DFT results

## GaCdAsSe [R3m]
PET-OMat-S (machine-learned potential) results
unit cell volume (hexagonal axes): 319.6 Å³
number of atoms in the cell: 12

## Mg5CaP4 [P-3m1]
HSE06 results
conventional cell volume (Z = 1): 204.3 Å³

## SrRbI3 [Cmcm]
r2SCAN+rVV10 results
unit cell volume (Z = 4): 886.6 Å³
volume per atom: 44.33 Å³

## VSc2PO8 [I-4m2]
LAK results
cell volume: 272.9 Å³
number of formula units Z: 2

## UY6O12 [R-3]
r2SCAN results
volume of the unit cell (hexagonal axes, Z = 3): 802.6 Å³

## C26H36Cd2N2Se6 [P-1]
r2SCAN+rVV10 results
cell volume V: 820.1 Å³
number of atoms in the cell: 72
volume per atom: 11.39 Å³

## CuPt-ordered In2AsSb [R3m]
PBEsol results
unit cell volume (hexagonal axes): 376.8 Å³
number of formula units Z: 3

## Nb2Ni2GeSi [P4mm]
r2SCAN+rVV10 results
cell volume V (6 atoms): 82.60 Å³

## anti-CdI2-type Ta2C
HSE06 results
volume of the unit cell (3 atoms): 41.22 Å³

## Ga2InAsSb2 [P3m1]
PET-MAD-S 1.6 (machine-learned potential) results
unit cell volume: 172.4 Å³
number of atoms in the cell: 6

## fcc Fe [Fm-3m]
r2SCAN results
remark: not the ground state; doubtful
unit-cell volume (4 atoms): 48.45 Å³

## Al5Ni3IrRu [P1]
PET-OMat-S (machine-learned potential) results
cell volume V (10 atoms): 138.0 Å³
volume per atom: 13.80 Å³

## SrAg2Sn3 [P6/mmm]
TPSS results
volume of the conventional unit cell: 158.3 Å³
number of atoms in the cell: 6

## Ba3NaO [P6_3/mmc]
r2SCAN results
conventional cell volume: 418.3 Å³
number of atoms in the cell: 10

## Ga2Ni9Mn [P4/mmm]
r2SCAN results
unit cell volume: 133.3 Å³
number of atoms in the cell: 12

## CaH [Fm-3m]
r2SCAN results
unit cell volume: 135.4 Å³
number of atoms in the cell: 8

## NiWB2 [Pnma]
LDA results
cell volume V: 141.4 Å³
number of formula units Z: 4

## BaBOF3 [P21]
PBE results
conventional cell volume: 186.6 Å³
number of atoms in the cell: 12

## NiCoZr2 [P2_1/m]
PBEsol results
unit cell volume (8 atoms): 127.0 Å³

## PdSr3Si2 [P2_1/c]
r2SCAN results
unit-cell volume (24 atoms): 691.2 Å³

## SbSO4Cl [P2_1/m]
r2SCAN results
volume of the unit cell (Z = 2): 242.5 Å³
volume per atom: 17.32 Å³

## S [Cmcm]
HSE06+D3 results
conventional cell volume (8 atoms): 206.3 Å³

## Ta2Ba3Se9 [P2_1/c]
PBEsol results
unit cell volume: 1546 Å³
number of formula units Z: 4
volume per atom: 27.61 Å³

## IrCsO2 [P-3m1]
optB86b-vdW results
volume of the conventional unit cell: 62.46 Å³
number of formula units Z: 1